Computed values

Y4Cu2Ga5 in #10 was studied in DFT (r2SCAN), where its Fermi-level DOS projected onto Y 4d orbitals (per eV per Y atom) equals 0.97, its Fermi-level DOS projected onto Cu 3d orbitals (per eV per Cu atom) equals 0.10, its Fermi-level DOS projected onto Ga 4s orbitals (per eV per Ga atom) equals 0.036 and its Fermi-level DOS projected onto Ga 4p orbitals (per eV per Ga atom) equals 0.44.

Within PET-OMat-S (machine-learned potential), calcite-type magnesium carbonate ((0001) biaxial strain, ε = +0.75%) is found to have a strain energy E_s of 0.983 meV atom⁻¹ and a ⟨σ_∥⟩ (tension positive) of 2.127 GPa.

Within hybrid DFT (HSE06), LiSnN in #186 is found to have a theoretical band gap of 1.39 eV.

A K substitutional on Ba (KBa) in BaSn2O3 in #15 was studied in hybrid DFT (HSE06), where its charge-state transition level (0/−1) referenced to the VBM equals 0.04 eV and its charge-state transition level (0/−1) under the CBM equals 1.69 eV.